First-principles data

Task: estimate the r2SCAN+rVV10 result for Cs2ReI4Br2 (C2/m).
Answer: shortest Re–Br distance 2.51 Å, shortest Re–I distance 2.74 Å and shortest Cs–Br distance 3.65 Å

Task: estimate the r²SCAN result for TaVRuGa (F-43m).
Answer: shortest Ta–Ru distance 2.69 Å, shortest Ta–V distance 2.69 Å and shortest V–Ga distance 2.69 Å